Calculated properties

* tetragonal SrAl<sub>2</sub>Cm<sub>2</sub>O<sub>7</sub> (space group I4/mmm): r²SCAN cell volume per atom 11.6 Å³ per atom